Computed values

Formula	Space group	Case	Theory	Remark	Result
LiMg2InSe4	Pmn21	Li on Mg's site	DD-RSH-CAM	-	transition level ε(+/−) measured from the VBM 1.03 eV; transition level ε(+/−) measured down from the CBM 2.88 eV
stannite-type Cu2HgSe4Sn	-	electrons in the conduction band	r2SCAN with spin–orbit coupling	The undoped crystal's own electrons and holes change the coefficient by 10 μV/K or more up to 10¹⁸ per cm³ at 300 K, up to 10¹⁹ at 600 K and up to 10²⁰ at 900 K, and the second set's often at heavier doping and lower temperature too. Those values hang on the gap, and on giving electrons and holes the same relaxation time. r2SCAN can close a real gap	thermoelectric power (TEP) at 900 K with doping of 1e+18 per cubic centimetre -74 uV/K; thermoelectric power (TEP) at 900 K with doping of 1e+19 per cubic centimetre -87 uV/K; thermoelectric power (TEP) at 900 K with doping of 1e+20 per cubic centimetre -126 uV/K
Ge in place of Ga at the interface of ErAs(001) on GaAs(001), ending in As	-	1.56×10¹⁴ per cm²	r2SCAN meta-GGA	the Fermi level reaches a band edge; a lone dopant may differ; an idealized interface; this method failed its lab check on Si and Ge	Schottky barrier height for electrons, φ_Bn 0.52 eV; barrier height for hole injection from the contact 0.44 eV
Fe14O15	P-1, triclinic	-	r2SCAN+U	-	elastic modulus c24 4.6 GPa; elastic modulus c25 -3.6 GPa; elastic modulus c26 6.9 GPa; elastic modulus c34 5.8 GPa; elastic modulus c35 -2.5 GPa; elastic modulus c36 -3.5 GPa
HfMgPtRu	F-43m, cubic	-	r2SCAN meta-GGA	-	shear modulus G 91.0 GPa; elastic modulus 234 GPa; Poisson's ratio 0.28; ρ 12.8 g/cm3; bulk modulus 179 GPa; universal anisotropy index A^U 0.01
CePuSe4Tl2	P2/m, monoclinic	-	r2SCAN+rVV10	-	on-site magnetic moment m_Ce 1.01 μ_B; on-site magnetic moment m_Pu 4.84 μ_B
InLa2N	Cmcm, orthorhombic	-	r2SCAN meta-GGA	-	B_0 70 GPa
Ba2O7Sb2	Imma, orthorhombic	-	r2SCAN shifted to the HSE06 gap	-	index of refraction for a-polarized light (589 nm) 1.97; index of refraction along b at a wavelength of 589 nm 1.96; n_c(589 nm) 1.98
K3NaSi4	P21/c, monoclinic	-	r2SCAN shifted to the HSE06 gap	-	index of refraction along b at a wavelength of 589 nm 3.29; index of refraction at 589 nm along a principal axis tilted 11° from a 3.29; principal refractive index at 589 nm (axis inclined 35° to c) 3.50
Nb2O7Sn2	C2/m, monoclinic	-	r2SCAN meta-GGA	-	calculated smallest same-k valence-to-conduction gap with SOC 2.11 eV
Ca2CuIn6Sn2	P4/mmm, tetragonal	-	r2SCAN meta-GGA	-	Bader partial charge averaged over Ca sites 1.32 e; Bader partial charge averaged over Cu sites -0.38 e; Bader partial charge averaged over In sites -0.14 e; Bader partial charge averaged over Sn sites -0.70 e
AlAu6Sr	R-3m, rhombohedral	-	r2SCAN meta-GGA	-	product of resistivity and electron mean free path along the least favourable axis 86.8 ×10⁻¹⁶ Ω m²